First-principles data

Calculations on Ca3TaO6 (R-3) with DFT (r2SCAN) yield an E above hull of 93 meV per atom, a cohesive energy of 6.18 eV per atom, a D(EF) of 0.75 per eV per atom, an unrenormalised electronic heat capacity coefficient of 17.7 mJ/(mol K²), a calculated density of 4.60 g cm⁻³ and a formation energy with SOC of -3.059 eV per atom.
With DFT (r2SCAN), we obtain for TaRh6Ga5 (Cmmm) an E above hull of 24 meV per atom, a cohesive energy of 5.27 eV per atom, a D(EF) of 0.31 per eV per atom, an unrenormalised electronic heat capacity coefficient of 8.8 mJ/(mol K²), a calculated density of 11.34 g cm⁻³ and a formation energy with SOC of -0.698 eV per atom.